Calculated properties

Compound & Space group & Method & Remark & Result \\
\hline
MgHgS2 & R-3m & DFT-PBEsol & - & unit cell volume (hexagonal axes) 286.0 Å³; number of formula units Z 3; volume per atom 23.83 Å³ \\
AlTiNS2 & Pm & r2SCAN+rVV10 & - & unit cell volume 1203 Å³; number of atoms in the cell 80 \\
Sc2Ir4PtAlB2 & P4/mbm & DFT (r2SCAN) & - & unit cell volume (Z = 2) 268.8 Å³ \\
Ga3C & C2 & DFT (r2SCAN) & - & cell volume (Z = 36) 2418 Å³ \\
Na3LuCl6 & R3 & hybrid DFT (HSE06) & - & conventional cell volume (hexagonal axes) 786.2 Å³; number of formula units Z 3; volume per atom 26.21 Å³ \\
La6RhCo2 & P-31m & r2SCAN+rVV10 & - & cell volume (9 atoms) 283.6 Å³; volume per atom 31.51 Å³ \\
BaLaZn4 & P6/mmm & PET-OMat-S (machine-learned potential) & - & cell volume 155.7 Å³; number of atoms in the cell 6 \\
AlWC2 & P-6m2 & DFT-PBEsol & - & volume of the unit cell 45.78 Å³; number of atoms in the cell 4; volume per atom 11.45 Å³ \\
Cm3CoAl3Ge2 & P-62m & DFT (r2SCAN) & - & unit cell volume (9 atoms) 179.0 Å³; volume per atom 19.89 Å³ \\
PtSn2Nb2S10 & P-3m1 & r2SCAN+D3(BJ) & - & cell volume V 310.7 Å³; number of atoms in the cell 15; volume per atom 20.71 Å³ \\
Ti3In & I4/mmm & DFT-PBEsol & - & cell volume V (8 atoms) 139.7 Å³ \\
Zn2TeS & I-42d & DFT (r2SCAN) & - & unit cell volume (16 atoms) 379.2 Å³ \\
VFeCoNi & Pmmm & DFT-PBEsol & doubtful & cell volume V 42.99 Å³; number of atoms in the cell 4; volume per atom 10.75 Å³ \\
C14 NbMn2 & - & vdW-DF3-opt2 & - & volume of the conventional unit cell (12 atoms) 155.0 Å³; volume per atom 12.92 Å³ \\
Fr2HfCl6 & P-3m1 & PET-MAD-S 1.6 (machine-learned potential) & - & volume of the conventional unit cell 287.8 Å³; number of atoms in the cell 9 \\
Al4S4SeTe & C2/m & DFT-PBEsol & - & unit cell volume (20 atoms) 487.7 Å³ \\
Hf6Sc2In & Immm & MACE-MPA-0 (machine-learned potential) & - & cell volume (18 atoms) 400.9 Å³ \\
Ca7Mo4O19 & C2/m & hybrid DFT (HSE06) & - & unit cell volume 725.4 Å³; number of formula units Z 2 \\
Mg3Fe8Ti(SO4)8F8 & P1 & r2SCAN+U & - & volume of the unit cell 733.8 Å³; number of atoms in the cell 60 \\
CrAu7Bi & Amm2 & DFT (r2SCAN) & - & unit cell volume (Z = 4) 685.4 Å³; volume per atom 19.04 Å³ \\
K2MgH4 & I4/mmm & DFT (r2SCAN) & - & unit cell volume 218.5 Å³; number of formula units Z 2 \\
Hf6CoNi3Si6 & Cm & DFT (r2SCAN) & - & unit cell volume (32 atoms) 481.0 Å³; volume per atom 15.03 Å³ \\
Zr2TiGeO8 & Cm & DFT (r2SCAN) & - & unit-cell volume (Z = 2) 314.5 Å³ \\
demicheleite-(I) (BiSI) & - & r2SCAN+D3(BJ) & - & cell volume (Z = 4) 373.0 Å³ \\